Computed values

## Ba3In4Ge4 (Immm)
DFT-r2SCAN results
calculated bandgap: 0.00 eV

## bismuth selenoiodide (P21/m)
HSE06+D3(BJ) results
calculated bandgap: 1.90 eV
measured: BiSeI (SbSI type, Pnma): band gap 1.32 eV

## 2H-tungsten disulfide (P63/mmc)
DD-RSH-CAM results
calculated bandgap: 1.56 eV
measured: band gap 1.4 eV (2H, bulk, indirect)

## La(SeO3)F (P-1)
DFT-HSE06 results
calculated bandgap: 5.87 eV

## Ba2CaAl2P4 (C2/m)
DFT-HSE06 results
calculated bandgap: 1.01 eV

## Co2RuSn (Fm-3m)
HSE12s results
calculated bandgap: 0.00 eV

## In4PSb3 (Amm2)
TPSS results
calculated bandgap: 0.00 eV

## Cu2ZnSiS2Se2 (Fmm2), -1% biaxial strain in the (001) plane
DFT-HSE06 results
calculated bandgap: 2.03 eV

## ilmenite-type cadmium metastannate, -1.2% biaxial strain in the (10-10) plane
DFT-PBEsol results
calculated bandgap: 1.11 eV
measured: unstrained CdSnO3 (ilmenite, R-3): band gap 3.07 eV

## Sb2S (P-3m1)
r²SCAN+rVV10 results
calculated bandgap: 0.00 eV

## Na2Ti9O19 (C2/m)
DFT-HSE06 results
calculated bandgap: 3.84 eV

## ZrMo2N4 (Pbcn)
DFT-r2SCAN results
calculated bandgap: 0.95 eV

## C30H37NO6 (P1)
DFT-HSE06 results
calculated bandgap: 3.92 eV

## Rb3Mg2PuBr9 (P-3m1)
DFT-HSE06 results
calculated bandgap: 0.90 eV

## CrBiTe2 (R-3m), at 4.5 GPa
DFT-HSE06 results
calculated bandgap: 0.00 eV

## CsNaMnBr4 (P21/m)
DFT-HSE06 results
calculated bandgap: 4.74 eV

## TaNb2W4Cu (R-3m)
HSE12s results
calculated bandgap: 0.00 eV

## MoBr3 (P63/mcm)
r²SCAN+U+rVV10 results
calculated bandgap: 3.14 eV

## TiSnPtS6 (P3m1), +1.6% biaxial strain in the (0001) plane, other dimensions held
DFT-HSE06 results
calculated bandgap: 1.01 eV

## AgSnGaF6 (P312), at 10 GPa
DD-r²SCANH results
calculated bandgap: 4.85 eV

## HfNiCu (I4mm)
AM05+SOC results
calculated bandgap: 0.00 eV

## SiHBr3 (P63)
DFT (LDA) results
calculated bandgap: 4.10 eV

## Cs2AuHI6 (I4/mmm)
DFT-HSE06 results
calculated bandgap: 1.51 eV

## SeF (P1)
r²SCAN+rVV10 results
calculated bandgap: 1.33 eV

## lithium thioantimonate (P-43m), -0.5% biaxial strain in the (001) plane
HISS results
calculated bandgap: 2.76 eV

## Cs2VSe3 (C2/m)
DFT-HSE06 results
calculated bandgap: 2.32 eV

## Rb3K(CO3)2 (P-3m1)
DFT-HSE06 results
calculated bandgap: 5.14 eV

## SrTeS3 (P212121)
DFT-HSE06 results
calculated bandgap: 2.08 eV

## SbTe5 (P2/m)
optB86b-vdW results
calculated bandgap: 0.00 eV

## PbNb2O6 (C2/m)
DFT-HSE06 results
calculated bandgap: 3.86 eV

## La6AgAl (I4/mmm)
DFT-r2SCAN results
calculated bandgap: 0.00 eV

## BaAl2GeO6 (C2/c)
DFT-HSE06 results
calculated bandgap: 5.85 eV